{"formula": "CoNiGeSi", "sg": "Pmc21", "xc": "SevenNet-0 (machine-learned potential)", "incompressibility [GPa]": 161}
{"formula": "KFeBP2O8(OH)", "sg": "P21/c", "xc": "r2SCAN+U", "electron density-of-states effective mass [m₀]": 30, "effective DOS Nc (T = 300 K) [cm⁻³]": 4.2e+21, "energy separation to the next conduction band of the same spin [eV]": 0.01, "hole effective mass mp* [m₀]": 9.7, "hole DOS mass mdh [m₀]": 10, "effective DOS Nv (T = 300 K) [cm⁻³]": 8.2e+20}